Simulation summary

SrScAsO [Pmc21]
functional: r2SCAN meta-GGA
effective electron mass in the c direction: 0.72 mₑ
m_e* along a: 2.7 mₑ
electron effective mass along b: 3.5 mₑ

Ti6CuCo5 [Cmmm]
functional: r2SCAN meta-GGA
magnetic moment: 0.3 Bohr magnetons per atom

borazine (BNH2), P = 2 GPa
functional: r2SCAN+D4
electron effective mass m*: 1.35 mₑ

amorphous WNi alloy (atomic ratio W:Ni = 76:24)
functional: r2SCAN meta-GGA
remark: a learned potential made the glass; some cells are partly ordered
constant-volume specific heat (harmonic approximation, 500 K): 0.159 J/g·K
constant-volume specific heat (harmonic approximation, 600 K): 0.160 J/g·K

Ti3Sb on β-Ga2O3(001)
functional: r2SCAN meta-GGA
interfacial energy σ: -2.92 J m⁻²

(10-10) WTe3O9 surface [P63]
functional: r2SCAN+rVV10
specific surface energy: 0.6 J m⁻²

BiAlB2O6 [C2]
functional: r2SCAN shifted to the HSE06 gap
real part of the refractive index for E ∥ b at 589 nm: 1.70
index of refraction at 589 nm for light polarized 50° from the c-axis: 1.71
real part of the refractive index at 589 nm with the electric field 34° off the a axis: 1.81

Ag5Cu [Cmmm], biaxially strained by +3% in the (001) plane, cell otherwise fixed
functional: EAM (force field)
strain energy: 18.62 meV atom⁻¹
half-trace of the in-plane stress tensor (compression negative): 5.631 GPa

Os5Tb12C15 [P-62m]
functional: r2SCAN meta-GGA
compression modulus: 126 GPa

Au2PtMg6 [P-62m]
functional: r2SCAN meta-GGA
remark: metallic, and in good metals electrons carry most of the heat
K/μ: 2.76
longitudinal wave velocity: 3.93 km/s
transverse sound velocity: 1.94 km/s
mean acoustic wave velocity: 2.18 km/s
Debye characteristic temperature: 243 K
minimum lattice thermal conductivity κ_min: 0.61 W/m-K

KFe3(HAsO4)2(AsO4)2 [C2/c]
functional: r2SCAN+U
theoretical VBM–CBM gap: 2.8 eV

Rh6VMg5 [Cmmm]
functional: r2SCAN meta-GGA
real part of the dielectric function at 633 nm: -1.1
imaginary part of the dielectric function at 633 nm: 27

gamma-dimagnesium silicate, interstitial O
functional: r2SCAN with HSE06 band edges
remark: further charges may be stable
spectral width of the emission at room temperature (h⁺ capture, initial q = -2): 0.78 eV

Rb5ICl4 [C2/m]
functional: r2SCAN+rVV10 shifted to the HSE06 gap
static refractive index n(0): 1.59
optical permittivity ε_opt: 2.53
refractive index n (λ = 589 nm): 1.61
long-wavelength refractive-index anisotropy: 0.003
Δn at 589 nm: 0.004
Abbe number: 40

BaMgRu2O8 [P-3]
functional: r2SCAN meta-GGA
site-averaged Ru spin moment (incl. induced contributions): 2 μ_B

Pd4Se [P-421c]
functional: r2SCAN meta-GGA
remark: metallic, and in good metals electrons carry most of the heat
electronic thermal conductivity κ_e at room temperature estimated using the Wiedemann-Franz law: 14 W/m-K
K/μ: 3.85
longitudinal wave velocity: 4.36 km/s
transverse sound velocity: 1.91 km/s
mean acoustic wave velocity: 2.16 km/s
Debye characteristic temperature: 256 K
minimum lattice thermal conductivity κ_min: 0.72 W/m-K

Na2CrHf2Te6 [C2/m]
functional: r2SCAN+rVV10
modulus of the chromium nuclear quadrupole coupling e²Qq/h: 17.9 MHz
maximum chromium nuclear quadrupole resonance (NQR) frequency: 9.02 MHz
V_zz at the Hf nucleus: -5.76 ×10²¹ V/m²
electric field gradient asymmetry η at the hafnium nucleus: 0.53
modulus of the hafnium nuclear quadrupole coupling e²Qq/h: 470 MHz
maximum hafnium nuclear quadrupole resonance (NQR) frequency: 97.8 MHz

Ba4MgC4N8F2 [P21/c]
functional: r2SCAN meta-GGA
rms displacement u_rms of F along [100] at T = 298 K: 0.115 Å
rms displacement of F along the b axis at 298 K: 0.111 Å
root mean square atomic displacement (F, ∥ c, 298 K): 0.112 Å

K2AsF8 [C2/m]
functional: r2SCAN meta-GGA
minimum As–F interatomic distance: 1.73 Å
shortest F–F distance: 1.98 Å
minimum K–F interatomic distance: 2.60 Å

CePdZn [P-62m]
functional: r2SCAN meta-GGA
plasma energy: 2.55 eV
rms electron group velocity at E_F: 2.29 ×10⁵ m/s
figure of merit ρ_0λ: 19.8 ×10⁻¹⁶ Ω m²
ħω_p,min: 2.12 eV
maximum Drude plasma frequency: 3.24 eV
product of resistivity and electron mean free path along the most favourable axis: 12.0 ×10⁻¹⁶ Ω m²

Ca3Al3Ge2NbO14 [P321]
functional: MACE-MPA-0 (machine-learned potential)
lowest zone-centre optic mode frequency (negative when imaginary): 48.43 cm⁻¹

Pt3Ba2O8 [C2/m], CB electrons
functional: HSE06+SOC
maximum power factor per unit relaxation time (PF/τ) at room temperature: 10 ×10¹⁰ W/(m K² s)
maximum power factor per unit relaxation time (PF/τ) at 600 K: 14 ×10¹⁰ W/(m K² s)
maximum power factor per unit relaxation time (PF/τ) at 900 K: 14 ×10¹⁰ W/(m K² s)

monoclinic zirconium oxide [P21/c], Zr-site Al neighboring Zr-site Al
functional: HSE06 hybrid DFT
remark: the host may rearrange around Al_Zr–Al_Zr(+1); a lower state of Al_Zr–Al_Zr(+1) may be missing; the host may rearrange around Al_Zr(+1)
binding energy of the complex for Fermi level at the host's own trapped hole's level (positive means attraction): 2.03 eV

Cs4Pa3O10 [I4/mmm], at 600 K
functional: r2SCAN meta-GGA
remark: metallic, and in good metals electrons carry most of the heat; the lattice part leaves out scattering by electrons, so may be too high
lattice thermal conductivity: 1.7 W/m-K
κ_L (isotopically pure): 1.7 W/m-K
lattice thermal conductivity at a grain size of 100 nm: 1.5 W/m-K
thermal diffusivity α (lattice only): 0.80 mm²/s
C_V/V: 2.11 MJ/(m³ K)
anharmonic linewidth/frequency (heat-capacity-weighted, %): 6.8